DFT results

TiPtZn [P6₃/mmc] by r²SCAN => Ti spin moment magnitude (with SOC) 0.39 Bohr magnetons
MnPt₅ [Cmmm] by r²SCAN => Mn spin moment magnitude (with SOC) 4.06 Bohr magnetons, Pt spin moment magnitude (with SOC) 0.18 Bohr magnetons, total m_s (with SOC) 4.95 μB per formula unit
Ag₄NiTeO₆ [P1̄] by r²SCAN+U => Ni spin moment magnitude (with SOC) 1.68 Bohr magnetons, total m_s (with SOC) 2.00 μB per formula unit
CrNpSe₄ [P2/m] by r²SCAN+rVV10 => Cr spin moment magnitude (with SOC) 2.84 Bohr magnetons, Np spin moment magnitude (with SOC) 2.53 Bohr magnetons, Se spin moment magnitude (with SOC) 0.17 Bohr magnetons